First-principles data

r²SCAN+U predicts that CaMnSi2O6 (C2/c) (at 300 K) has a frequency below which heat is carried (50%) of 88 cm-1 and a frequency below which heat is carried (90%) of 316 cm-1.
DFT-r2SCAN predicts that monoclinic Ce1 P1 Se1 (C2/m) has a states at the Fermi level of 0.16 per eV per atom.
DFT-r2SCAN gives SnGe4C (Cm) (-1.5% uniaxial strain along [001]) a longest distance from C to its first shell of neighbours of 2.206 Å and a mean transverse strain of 0.449 %.
HSE06+D3 predicts that monoclinic sulfur(IV) oxide (P21) (pressure: 3 GPa) has a longest distance from O to its first shell of neighbours of 1.425 Å and a change in volume of -21.52 %.
CAM-B3LYP+SOC predicts that tetragonal Ba1 Ca3 Te4 (P4/mmm) has an elastic constant C33 of 79.74 GPa, an elastic constant C44 of 18.35 GPa, a Poisson's ratio (Hill average) of 0.236, a longitudinal speed of sound in a polycrystal of 3.885 km/s, a transverse speed of sound in a polycrystal of 2.283 km/s and an elastic Debye temperature of 227.6 K.
DFT-r2SCAN gives tetragonal B2 C2 Y1 (P4/mbm) an electrons per atom (filled shells, Y 4d) of 1.8, a band centre from the Fermi level (filled shells, Y 4d) of -4.63 eV, an electrons per atom (filled shells, B 2p) of 2.3, an electrons per atom (filled shells, C 2p) of 3.4 and a band centre from the Fermi level (filled shells, C 2p) of -5.59 eV.
DFT-r2SCAN predicts that cubic Ga1 In1 Mg1 (F-43m) has a volume of 22.6 Å³/atom.
r²SCAN+DMFT at 600 K with a fixed double counting predicts that hexagonal Al1 C2 Fe2 Ta1 (P63/mmc) (double counting: fixed, bands: r2scan, kelvin: 600) has a magnetic ions' share of the states at the poorer edge of the gap by DMFT, taken as 0 if there is no gap or a wide band sets it of 0.00 %.
DFT-r2SCAN predicts that tetragonal Au1 Ba2 Cu1 O4 (P4/mmm) ((100) plane strained biaxially by -2%) has a density of states within about 0.2 eV of the Fermi level of 0.464 states/eV per atom, a spin polarisation near the Fermi level of -56.90 %, a largest spin moment on one atom of 0.164 μB and a mean in-plane stress, positive in tension of -3.081 GPa.
DFT-r2SCAN gives hexagonal Nb3 S6 Y1 (P63/mcm) (T/K = 300) a frequency below which heat is carried in 100 nm grains (50%) of 96 cm-1 and a frequency below which heat is carried in 100 nm grains (90%) of 179 cm-1.
r²SCAN+rVV10 predicts that I-42d AgInS2(110) on Pnma PrScO3(100) has a work of separation of 1.13 J/m², a shortest distance across of 2.13 Å and an interface dipole of 0.90 eV.
DFT-r2SCAN predicts that YSc(AsO4)2 (I-4m2) has a refractive indices for light polarised (across c) of 1.849 and a refractive indices for light polarised (along c) of 1.987.